DFT results

Pd3PtCu2 in Cmmm | r²SCAN | total DOS at the Fermi energy calculated with SOC: 1.02 per eV per atom
C17H17NO4Zn in C2, No. 5 | r2SCAN+rVV10 | energy above the ground-state hull: 150 meV/atom | cohesive energy of the solid: 4.99 eV atom⁻¹ | theoretical density: 1.58 g/cm^3